Simulation summary

r²SCAN+U gives Li3CuFe2O6 (space group C2/m, No. 12) a magnetic moment of 0.00 μ_B/atom.
r2SCAN predicts that Y6ZnS4 (space group Cmcm, No. 63) has a real part of the relative permittivity at 633 nm of -6.6 and an imaginary part of the dielectric function at 633 nm of 10.
rev-vdW-DF2 predicts that ordered Hf0.75Zr0.25Se2 (space group R-3m, No. 166) has a photon energy at which the absorption coefficient reaches 10 μm⁻¹ of 1.448 eV, a reflectivity R(λ = 589 nm) of 54.12 %, a n at 589 nm of 2.753, an imaginary refractive index (589 nm) of 3.149, a n at 193 nm of 1.851 and an imaginary refractive index (193 nm) of 2.067.
r2SCAN predicts that La5Sn3N (space group C2/m) has a volume per atom of 29.7 Å^3/atom.
Boltzmann equation in PET-MAD, on a structure that the potential relaxed and DFT didn't gives Be5Se4S (space group I-4m2) (temperature: 300) an off-diagonal share of the lattice thermal conductivity at room temperature in an MLIP-based BTE calculation of 0.26 %, a 4ph share of the total scattering rate of heat-carrying phonons at room temperature (phonon BTE with an ML potential) of 5.7 %, a mean free path above which phonons carry half of the heat at room temperature (Boltzmann transport, machine-learned potential) of 157.6 nm, a κL along a at room temperature (MLIP, BTE) of 75.68 W/mK, a lattice thermal conductivity along the b axis at room temperature from the Boltzmann transport equation with a machine-learning potential of 75.68 W/mK and a c-axis phonon thermal conductivity κph at room temperature (Boltzmann transport equation, MLFF) of 46.33 W/mK.
PBEsol predicts that ScYN2 (space group Pmm2, No. 25) has a bulk modulus of 187 GPa.
r2SCAN gives CsScF4 (space group Pmmn, No. 59) an E_above_hull of 0.0 meV/atom, an energy of cohesion of 5.27 eV per atom and a ρ of 3.94 g cm⁻³.
r2SCAN gives Zr5CuAl2 (space group Pbam, No. 55) a magnetic moment of 0.00 μ_B/atom.